PBEsol+DMFT predicts that Co6SiSb (space group P4/mmm, no. 123) (-0.75% uniaxial strain along [001]) has a Sommerfeld coefficient γ of 60.280 mJ/(mol K²).